DFT results

WV2O8 (Cm, monoclinic); r2SCAN meta-GGA; cell volume per atom: 13.0 Å3/atom